DFT results

When zinc-blende CdS (space group F-43m) is calculated with DFT-r2SCAN, the cell volume (8 atoms) is 203.1 Å³ and the volume per atom is 25.39 Å³.

When the mercury zinc selenide Hg2Zn5Se7 (space group I-4m2) is calculated with DFT-HSE06, the cell volume is 695.5 Å³ and the number of atoms in the cell is 28.